- Au3 Ga2 Mg3 [C2/m]: r2SCAN cell volume V (Z = 2) 282.2 Å³
- YZnPS [R-3m]: r2SCAN+D3(BJ)-ATM unit-cell volume (hexagonal axes) 523.2 Å³, number of formula units Z 6